Computed values

According to rev-vdW-DF2, Ta₈SeS₃ (space group I4mm) has a volume of the conventional unit cell of 420.2 Å³, a number of formula units Z of 2 and a volume per atom of 17.51 Å³.
According to vdW-DF2, Rb₃ICl₂F₆ (space group C2/m) (remark: doubtful: it relaxed to a cell whose proportions differ from the given one's by over 8%) has a unit cell volume of 668.8 Å³, a number of atoms in the cell of 24 and a volume per atom of 27.87 Å³.